Simulation summary

| formula | space group | theory | result |
|---|---|---|---|
| monoclinic arsenic (As) | C2/m | rVV10 | unit cell volume (4 atoms) 95.18 Å³; volume per atom 23.80 Å³ |
| hexagonal Al<sub>2</sub>MnSi | P6<sub>3</sub>/mmc | HSE06 | unit cell volume 106.9 Å³; number of formula units Z 2 |
| orthorhombic Y<sub>4</sub>Te<sub>3</sub> | Cmmm | r2SCAN | unit cell volume 435.5 Å³; number of formula units Z 2 |
| rhombohedral Sb | R-3m | HSE12s | unit cell volume (hexagonal axes) 186.6 Å³; number of atoms in the cell 6 |
| InCu7O4 | P2/m | PBE | unit-cell volume 176.9 Å³; number of atoms in the cell 12 |
| rhombohedral TaZrC<sub>2</sub> | R-3m | LDA | volume of the unit cell (hexagonal axes) 139.2 Å³; number of formula units Z 3; volume per atom 11.60 Å³ |
| ScNbCo2 | Fm-3m | r2SCAN | volume of the unit cell 239.2 Å³; number of atoms in the cell 16 |
| orthorhombic Rh<sub>3</sub>YSi<sub>2</sub> | Imma | r2SCAN | unit cell volume (Z = 4) 377.0 Å³ |
| tetragonal RuWGeSi<sub>3</sub> | P4mm | PBEsol | cell volume V (Z = 1) 81.58 Å³; volume per atom 13.60 Å³ |
| LaRu2Al2 | I4/mmm | r2SCAN | unit-cell volume 191.4 Å³; number of atoms in the cell 10; volume per atom 19.14 Å³ |
| tetragonal Ga<sub>2</sub>Co<sub>5</sub>Mn | I4/mmm | r2SCAN | unit cell volume (16 atoms) 185.8 Å³ |
| CdTlAs3O6 | R3 | r2SCAN | cell volume V (hexagonal axes, Z = 3) 649.6 Å³; volume per atom 19.69 Å³ |
| triclinic Ba<sub>3</sub>PtV<sub>4</sub>P<sub>8</sub>O<sub>32</sub> | P1 | r²SCAN+U | volume of the conventional unit cell (Z = 1) 661.4 Å³ |
| ZrO2 | Pca21 | SevenNet-0 (machine-learned potential) | volume of the unit cell 141.4 Å³; number of formula units Z 4 |
| monoclinic Cd<sub>2</sub>ZnBe<sub>2</sub>SSe<sub>4</sub> | Cm | PET-OMat-S (machine-learned potential) | unit-cell volume (Z = 2) 448.4 Å³; volume per atom 22.42 Å³ |
| orthorhombic AlGaS<sub>3</sub> | Cmc2<sub>1</sub> | MACE-MPA-0+D3(BJ) (machine-learned potential) | unit-cell volume (Z = 4) 388.9 Å³ |
| monoclinic ZnIrCa<sub>2</sub>O<sub>6</sub> | C2/m | PET-OMat-S (machine-learned potential) | unit cell volume (Z = 2) 242.2 Å³ |
| tetragonal Fe<sub>2</sub>V | I4/mmm | r2SCAN | unit cell volume 73.68 Å³; number of formula units Z 2 |
| Ba3Ni2O5 | Cmmm | PET-OMat-S (machine-learned potential) | unit cell volume (20 atoms) 340.7 Å³ |
| triclinic Hf<sub>3</sub>Bi<sub>2</sub>Lu<sub>2</sub>O<sub>12</sub> | P-1 | r2SCAN | unit-cell volume 255.5 Å³; number of formula units Z 1 |
| elpasolite FeKRb<sub>2</sub>F<sub>6</sub> | - | PBE0 | unit cell volume (40 atoms) 714.8 Å³ |
| monoclinic YSbO<sub>2</sub>S | P2<sub>1</sub>/m | r2SCAN | unit-cell volume (Z = 2) 178.5 Å³; volume per atom 17.85 Å³ |
| cubic InRhNiHf | F-43m | r2SCAN | unit cell volume 256.8 Å³; number of atoms in the cell 16; volume per atom 16.05 Å³ |
| tetragonal AgHf | P4/nmm | RPBE | unit-cell volume 81.24 Å³; number of atoms in the cell 4; volume per atom 20.31 Å³ |
| orthorhombic Ga<sub>2</sub>Fe<sub>3</sub>Mn<sub>3</sub> | Amm2 | PBEsol | unit-cell volume 182.5 Å³; number of formula units Z 2 |
| trigonal Zn<sub>3</sub>AsCl<sub>3</sub> | P-3m1 | r²SCAN+rVV10 | volume of the unit cell 302.8 Å³; number of formula units Z 2 |
| tetragonal HfGeSe | P4/nmm | r2SCAN | unit cell volume (6 atoms) 112.9 Å³ |
| tetragonal AgCuTh<sub>2</sub>P<sub>2</sub>O<sub>2</sub> | P-4m2 | r2SCAN | unit cell volume (8 atoms) 132.9 Å³ |
| tetragonal Sn<sub>2</sub>Ru | I4/mcm | PBEsol | unit cell volume (12 atoms) 230.7 Å³; volume per atom 19.23 Å³ |
| rhombohedral Fe<sub>3</sub>TiHfSb<sub>2</sub> | R3m | r2SCAN | cell volume (hexagonal axes) 323.3 Å³; number of atoms in the cell 21 |
| HfZr2Se6 | Immm | MACE-MPA-0 (machine-learned potential) | conventional cell volume 418.5 Å³; number of atoms in the cell 18 |
| hexagonal FeV<sub>3</sub>Nb<sub>2</sub> | P6<sub>3</sub>/mmc | r²SCAN+rVV10 | unit-cell volume 172.4 Å³; number of atoms in the cell 12 |